Computed values

formula  symmetry  theory  E_hull [meV atom⁻¹]  cohesive energy Ec [eV/atom]  Fermi-level density of states [per eV per atom]  bare Sommerfeld coefficient [mJ/(mol K²)]  crystal density [g/cm³]
V2Ni3Si  P63/mmc  DFT (r2SCAN)  0.0  5.09  0.46  6.48  7.26